DFT results

formula & space group & method & photon energy hν at the 1 per micron onset of direct absorption [eV] & calculated blueshift of the absorption onset from the bandgap [eV] & photon energy hν at the 10 per micron onset of direct absorption [eV] & absorption coefficient at 589 nm from direct transitions [per μm] & ideal PCE at 0.5 μm absorber thickness (direct transitions only) [%] \\
\hline
trigonal Tl$_{3}$Bi$_{2}$Cl$_{9}$ & P321 & r2SCAN+rVV10 shifted to the HSE06 gap & 4.12 & 0.19 & 4.22 & 0.00 & 0.0 \\